orthorhombic Hf3VO8 in Amm2, orthorhombic by PET-OMat-S (machine-learned potential) → unit-cell volume 262.0 Å³, number of atoms in the cell 24, volume per atom 10.92 Å³
Ca2PtO4 in Cmmm by SevenNet-l3i5 (machine-learned potential) → cell volume 207.7 Å³, number of atoms in the cell 14
WSi2C3 in P3m1 by r2SCAN+SOC → unit cell volume 67.07 Å³, number of formula units Z 1
monoclinic Ti4NbN5 in C2/m, monoclinic by r²SCAN → unit cell volume 194.8 Å³, number of formula units Z 2